DFT results

* C7H4BrNO [P21], at 1 GPa: r2SCAN+D3(BJ) calculated smallest direct gap 2.757 eV
* Sr2CoGe2O7 [P-421m]: r2SCAN+U and HSE06 static relative permittivity 9.1
* nickel indium antimonide (Ni4InSb) [Cmcm]: r2SCAN+rVV10 bulk elastic modulus 161 GPa
* anti-ThCr2Si2-type La2BiO2(001) slab, terminated by a half-occupied layer of Bi over La: DFT (r2SCAN) half the trace of the surface stress tensor (tensile positive) -0.6 N/m